Simulation summary

We ran MS1 on In2Ga2TeS3 in Fmm2, orthorhombic and found that its conventional cell volume is 842.6 Å³ and its number of formula units Z is 4.

We ran r2SCAN+rVV10 on In2TeSe5 in P1, triclinic and found that its unit cell volume is 1365 Å³ and its number of formula units Z is 6.

We ran PBEsol on Mg3Cu3S4Te2 in P3m1, trigonal and found that its volume of the unit cell (12 atoms) is 262.2 Å³.

When Se in P21, monoclinic is calculated with r2SCAN+D3(BJ), the volume of the unit cell (4 atoms) is 113.7 Å³.

We ran PBEsol on Fe2CoSi (iron cobalt silicide) in I4/mmm, tetragonal and found that its unit cell volume is 83.87 Å³ and its number of formula units Z is 2.

When the Nb-Ga compound NbGa3 in I4/mmm, tetragonal is calculated with PBE, the volume of the conventional unit cell is 128.7 Å³ and the number of formula units Z is 2.

We ran PBEsol on Li4PbO4 (lithium lead oxide) in Cmcm, orthorhombic and found that its cell volume V (36 atoms) is 391.7 Å³.

When AgTaN2 (silver tantalum nitride) in I-42d, tetragonal is calculated with vdW-DF3-opt1, the conventional cell volume (16 atoms) is 233.3 Å³.

When WVO4 in Cmmm is calculated with PET-OMat-S (machine-learned potential) (remark: doubtful: it relaxed to a cell whose proportions differ from the given one's by over 8%), the conventional cell volume is 137.6 Å³ and the number of atoms in the cell is 12.

We ran r2SCAN on BaLaZn2Ge2 in P-3m1 and found that its volume of the unit cell (Z = 1) is 151.8 Å³.

We ran PET-OMat-S (machine-learned potential) on AgNaCl2 (silver sodium chloride) in R-3m, rhombohedral and found that its cell volume V (hexagonal axes) is 271.3 Å³ and its number of atoms in the cell is 12.

When Ag3TaSe4 (silver tantalum selenide) in P-43m, cubic is calculated with PET-MAD-S 1.6+D3(BJ) (machine-learned potential), the unit cell volume (8 atoms) is 234.6 Å³.

When the Mn-Fe-Pd compound MnFePd6 in P4/mmm, tetragonal is calculated with SevenNet-l3i5 (machine-learned potential), the volume of the conventional unit cell is 120.0 Å³ and the number of formula units Z is 1.

We ran MACE-MPA-0 (machine-learned potential) on orthorhombic tridymite (SiO2) in C2221 and found that its conventional cell volume is 379.2 Å³, its number of formula units Z is 8 and its volume per atom is 15.80 Å³.

We ran r2SCAN on NaVTeO6 in Imma and found that its cell volume is 495.7 Å³ and its number of atoms in the cell is 36.

When CsSn2 in P63/mmc is calculated with r2SCAN, the cell volume V is 252.7 Å³, the number of atoms in the cell is 6 and the volume per atom is 42.12 Å³.

When Tb2Co3Ge5 in Ibam is calculated with PBEsol, the conventional cell volume (Z = 4) is 629.6 Å³ and the volume per atom is 15.74 Å³.

When In2AlP2As in Imm2, orthorhombic is calculated with PBEsol, the unit cell volume (12 atoms) is 293.5 Å³.

When Cd2Zn3Se5 (cadmium zinc selenide) in I-4m2, tetragonal is calculated with r2SCAN, the cell volume is 500.8 Å³, the number of formula units Z is 2 and the volume per atom is 25.04 Å³.

We ran r2SCAN+rVV10 on LiAlI4 (lithium aluminum iodide) in Pc, monoclinic and found that its conventional cell volume is 458.8 Å³ and its number of atoms in the cell is 12.

When HgPbSTe in R3m is calculated with LDA, the unit cell volume (hexagonal axes, Z = 3) is 310.2 Å³ and the volume per atom is 25.85 Å³.

We ran LDA on AuCNS in R3m, rhombohedral and found that its unit-cell volume (hexagonal axes) is 236.2 Å³ and its number of formula units Z is 3.

When LaBi3Mn4O12 (lanthanum bismuth manganese oxide) in Pm, monoclinic is calculated with r2SCAN+U, the cell volume is 244.6 Å³, the number of atoms in the cell is 20 and the volume per atom is 12.23 Å³.

When HfTe2 (hafnium telluride) in P-3m1, trigonal is calculated with PBE+D3(BJ), the unit cell volume (3 atoms) is 85.96 Å³ and the volume per atom is 28.65 Å³.